r2SCAN+rVV10 gives Rb$_{4}$RhO$_{4}$ [C2/m, #12] a computed E$_{g}$ of 1.1 eV. DFT-r2SCAN gives Zn$_{2}$InTaN$_{4}$ [Pmn2$_{1}$, #31] a maximum longitudinal piezoelectric coefficient e$_{33}$* of 0.84 C/m2, a max. longitudinal piezo coefficient d of 5.6 pC/N, a maximum piezoelectric strain constant in shear of 7.6 pC/N, a hydrostatic piezoelectric strain coefficient (magnitude) of 0.5 pC/N, a maximum longitudinal piezoelectric voltage coefficient of 46.1 mV m/N and a (k_t²)_max of 2.4 %. r2SCAN+rVV10 predicts that glassy silicon-carbon (54 at.% Si and 46 at.% C, density 2.253 g/cm³) (remark: a learned potential made the glass; this method failed its lab check; its conductivities tend to be low) has an Allen–Feldman (AF) thermal conductivity at T = 300 K of 0.896 W/m-K and a thermal diffusivity at 300 K of 0.518 mm²/s. DFT-r2SCAN gives La$_{2}$CuAl [P2$_{1}$/m, #11] a net magnetic moment μ of 0.0 μB/atom. r2SCAN with HSE06's shift gives glassy Ge$_{0.32}$Se$_{0.28}$As$_{0.2}$Te$_{0.2}$ (remark: a learned potential made the glass; this method failed a lab check: Tauc gap, between like materials) a computed band gap energy by the Tauc method of 0.843 eV. DFT-r2SCAN gives Nd$_{3}$S$_{4}$ [I$\bar{4}$3d, #220] (remark: without LO-TO splitting) a highest Γ-point phonon frequency of 286 cm-1. DFT-HSE06 gives ordered Ge$_{0.5}$Si$_{0.5}$Te [R3m, #160] a computed smallest direct gap of 0.82 eV. DFT-r2SCAN gives Au$_{4}$AlSn [C2/m, #12] a width of the hyperbolic frequency range of 0.00 eV and a mean imaginary dielectric constant ε₂ due to interband transitions at wavelengths of 800 to 2500 nm of 56. DFT-HSE06 gives Sc$_{2}$BaSnO$_{6}$ [R3, #146] a computed E$_{g}$ of 4.7 eV. r2SCAN+DMFT at 1000 K with no U on the anions, paramagnetic, from the conductivity under 0.5 eV predicts that pyrochlore yttrium iridate (double counting: following, kelvin: 1000, wavelength: 633) has a plasma energy ħω_p from σ$_{1}$(ω) below 0.5 eV in dynamical mean-field theory of 2.18 eV. DFT-r2SCAN predicts that K2RhAgH6 [P-3m1] has an Ag-site V$_{zz}$ of -20.9 ×10²¹ V/m², a η$_{Q}$(Ag) of 0.00, a H-site V$_{zz}$ of 0.96 ×10²¹ V/m², a η$_{Q}$(H) of 0.07, a magnitude of e²qQ/h at the H site of 0.067 MHz and a highest H NQR frequency of 0.051 MHz. r2SCAN+rVV10 predicts that amorphous As38S62 (remark: a learned potential made the glass; this method failed its lab check; its conductivities tend to be low) has a κ$_{AF}$(600 K) of 0.199 W/m-K.